First-principles data

With r2SCAN + SOC, we obtain for holes in palmierite-type Ba$_3$Nb$_2$O$_8$ (No. 166) a S at carrier concentration 1e+18 cm⁻³ and T = 300 K of 764 uV/K, a S at carrier concentration 1e+19 cm⁻³ and T = 300 K of 566 uV/K, a S at carrier concentration 1e+20 cm⁻³ and T = 300 K of 370 uV/K and a S at carrier concentration 1e+21 cm⁻³ and T = 300 K of 181 uV/K.

With r2SCAN + SOC, we obtain for holes in Ag1 Bi1 S8 Y4 (No. 160) a S at carrier concentration 1e+18 cm⁻³ and T = 300 K of 582 uV/K, a S at carrier concentration 1e+19 cm⁻³ and T = 300 K of 384 uV/K, a S at carrier concentration 1e+20 cm⁻³ and T = 300 K of 188 uV/K and a S at carrier concentration 1e+21 cm⁻³ and T = 300 K of 43 uV/K.